Calculated properties

SrPd4SbP2 (P4/mmm) by r2SCAN → unscreened plasma energy of free electrons 4.89 eV, least unscreened plasma energy over polarisations 4.56 eV, lowest plasmon 14.09 eV, plasmonic quality −ε1/ε2 at 633 nm 0.46, sunlight absorbed by an opaque piece 44 %, daylight through a 10 nm film 52 %
Sn₂Ni₂Pr (I4/mmm) by r2SCAN → unscreened plasma energy of free electrons 4.77 eV, least unscreened plasma energy over polarisations 4.42 eV, lowest plasmon 12.85 eV, sunlight absorbed by an opaque piece 48 %, daylight through a 10 nm film 37 %, width of hyperbolic range 0.00 eV
AlNi₉Mn₂ (P4/mmm) by r2SCAN → unscreened plasma energy of free electrons 4.91 eV, least unscreened plasma energy over polarisations 4.78 eV, lowest plasmon 11.91 eV, plasmonic quality −ε1/ε2 at 633 nm 0.04, sunlight absorbed by an opaque piece 37 %, daylight through a 10 nm film 16 %
Y6PdTe5 (C2/m) by r2SCAN+rVV10 → unscreened plasma energy of free electrons 1.55 eV, least unscreened plasma energy over polarisations 1.43 eV, lowest plasmon 15.46 eV, sunlight absorbed by an opaque piece 61 %, daylight through a 10 nm film 60 %, width of hyperbolic range 0.00 eV
SnAgMg₄ (C2/c) by r2SCAN → unscreened plasma energy of free electrons 4.58 eV, least unscreened plasma energy over polarisations 3.81 eV, lowest plasmon 11.30 eV, plasmonic quality −ε1/ε2 at 633 nm 0.83, sunlight absorbed by an opaque piece 25 %, daylight through a 10 nm film 16 %
Ca6AgZn (I4/mmm) by r2SCAN → unscreened plasma energy of free electrons 4.10 eV, lowest plasmon 9.39 eV, plasmonic quality −ε1/ε2 at 633 nm 2.3, sunlight absorbed by an opaque piece 27 %, daylight through a 10 nm film 65 %, width of hyperbolic range 0.00 eV
Sc2Pd3Au4 (C2/m) by r2SCAN → unscreened plasma energy of free electrons 4.28 eV, least unscreened plasma energy over polarisations 4.00 eV, lowest plasmon 10.11 eV, sunlight absorbed by an opaque piece 45 %, daylight through a 10 nm film 26 %, width of hyperbolic range 0.00 eV
Ga₂Zn₅Ca (Immm) by r2SCAN → unscreened plasma energy of free electrons 5.83 eV, least unscreened plasma energy over polarisations 5.34 eV, lowest plasmon 12.41 eV, plasmonic quality −ε1/ε2 at 633 nm 0.15, sunlight absorbed by an opaque piece 36 %, daylight through a 10 nm film 18 %
Sn₃GaMg₂ (P4/mmm) by r2SCAN → unscreened plasma energy of free electrons 9.10 eV, least unscreened plasma energy over polarisations 8.94 eV, lowest plasmon 13.22 eV, plasmonic quality −ε1/ε2 at 633 nm 1.3, sunlight absorbed by an opaque piece 15 %, daylight through a 10 nm film 13 %
Ta3W2Ru (P4/mmm) by r2SCAN → unscreened plasma energy of free electrons 5.20 eV, least unscreened plasma energy over polarisations 4.74 eV, lowest plasmon 23.83 eV, sunlight absorbed by an opaque piece 38 %, daylight through a 10 nm film 16 %, width of hyperbolic range 0.00 eV
CoMgSc (Cmcm) by r2SCAN → unscreened plasma energy of free electrons 4.17 eV, least unscreened plasma energy over polarisations 3.58 eV, lowest plasmon 12.45 eV, plasmonic quality −ε1/ε2 at 633 nm 0.28, sunlight absorbed by an opaque piece 39 %, daylight through a 10 nm film 24 %
Sn₂Ni₂Ca (I4/mmm) by r2SCAN → unscreened plasma energy of free electrons 5.26 eV, least unscreened plasma energy over polarisations 5.18 eV, lowest plasmon 13.68 eV, sunlight absorbed by an opaque piece 43 %, daylight through a 10 nm film 42 %, width of hyperbolic range 0.00 eV
SnPbO₃ (Fd3̄m) by r2SCAN → unscreened plasma energy of free electrons 1.50 eV, lowest plasmon 20.67 eV, sunlight absorbed by an opaque piece 82 %, daylight through a 10 nm film 78 %, mean interband ε2 from 800 to 2500 nm 3.9
La₆CO₃N₂ (C2/m) by r2SCAN → unscreened plasma energy of free electrons 4.15 eV, lowest plasmon 11.86 eV, sunlight absorbed by an opaque piece 61 %, daylight through a 10 nm film 79 %, width of hyperbolic range 0.00 eV, mean interband ε2 from 800 to 2500 nm 1.4
La₃Si₄ (Cmcm) by r2SCAN → unscreened plasma energy of free electrons 2.48 eV, least unscreened plasma energy over polarisations 1.92 eV, lowest plasmon 13.66 eV, sunlight absorbed by an opaque piece 45 %, daylight through a 10 nm film 20 %, width of hyperbolic range 0.00 eV
Al₂MgBa₂ (C2/m) by r2SCAN → unscreened plasma energy of free electrons 2.13 eV, least unscreened plasma energy over polarisations 1.82 eV, lowest plasmon 9.62 eV, sunlight absorbed by an opaque piece 47 %, daylight through a 10 nm film 28 %, width of hyperbolic range 0.00 eV